Computed values

| Compound | Space group | Method | Bulk modulus B [GPa] |
|---|---|---|---|
| BeGa₂GeN₄ | P4̄2m, #111 | r2SCAN | 202 |